Al$_3$Cu$_4$La$_2$Zn (P$\bar{4}$m2, tetragonal) was studied in r2SCAN meta-GGA, where its calculated density equals 6.05 g/cm3. Cu$_2$MgO$_4$ (I4$_1$/amd, tetragonal) (spin polarization neglected) was studied in r2SCAN+U, where its calculated density equals 4.57 g/cm3. Within r2SCAN meta-GGA, Pt$_6$Sc$_2$Zn$_{11}$ (R$\bar{3}$m, rhombohedral) is found to have a calculated density of 10.81 g/cm3, an energy above the convex hull of competing phases of 124 meV/atom, an energy of cohesion of 3.61 eV/atom and a Fermi-level density of states of 0.49 per eV per atom. ordered Mg$_{0.25}$Hg$_{0.75}$Se (Pm$\bar{3}$m, cubic) was studied in r2SCAN meta-GGA, where its calculated density equals 8.491 g/cm3, its ⟨d$_{NN}$⟩ equals 2.845 Å, its unit-cell parameter a equals 5.690 Å, its mean nearest-neighbour (NN) distance of magnesium for a coordination number of 6 equals 2.845 Å and its mean nearest-neighbour (NN) distance of mercury for a coordination number of 6 equals 2.845 Å. IrN$_{36}$W$_{17}$Zn$_{18}$ (P1, triclinic) was studied in r2SCAN meta-GGA, where its calculated density equals 11.66 g/cm3, its energy above the convex hull of competing phases equals 127 meV/atom and its energy of cohesion equals 5.08 eV/atom. Within r2SCAN+rVV10, amorphous indium hafnium oxide (Hf/(In+Hf) = 0.29) (remark: a learned potential made the glass) is found to have a mass density (ρ) of 7.654 g/cm3, an E of 119.092 GPa, an average cation coordination number of 5.855, a mean nearest-neighbour bond distance of 2.143 Å and an E$_{form}$ of -2.402 eV/atom. Within r2SCAN meta-GGA, Cr$_6$P$_4$U (P$\bar{6}$m2, hexagonal) is found to have a calculated density of 7.31 g/cm3. Within r2SCAN+rVV10, Ca$_2$OSb$_2$Sr$_2$ (I4/mmm, tetragonal) is found to have a calculated density of 4.46 g/cm3, an energy above the convex hull of competing phases of -61 meV/atom and an energy of cohesion of 4.32 eV/atom. Within r2SCAN+rVV10, S$_5$SeTi$_2$Zr (Cm, monoclinic) is found to have a calculated density of 3.736 g/cm3, a ⟨d$_{NN}$⟩ of 2.458 Å, a unit-cell parameter a of 6.103 Å, a lattice constant b of 10.59 Å, a unit-cell edge length c of 5.860 Å and a ∠(a, c) of the conventional cell of 90.46 degrees. When La2Si2O7 (monoclinic, P21/c) is measured, the density is 4.85 g/cm³. Within r2SCAN meta-GGA, lanthanum pyrosilicate (C2/m, monoclinic) is found to have a calculated density of 4.587 g/cm3, a ⟨d$_{NN}$⟩ of 1.772 Å, a unit-cell parameter a of 7.262 Å, a lattice constant b of 9.486 Å, a unit-cell edge length c of 4.772 Å and a ∠(a, c) of the conventional cell of 100.8 degrees. O$_{12}$SbSc$_6$ (R$\bar{3}$, rhombohedral) was studied in r2SCAN meta-GGA, where its calculated density equals 4.48 g/cm3. Within r2SCAN meta-GGA, MgHg2Zn5Te8 (P3m1) is found to have a calculated density of 5.962 g/cm3, a ⟨d$_{NN}$⟩ of 2.679 Å, a unit-cell parameter a of 4.426 Å, a unit-cell edge length c of 29.11 Å and a ⟨d⟩ from the Te site to its 4 NNs of 2.719 Å.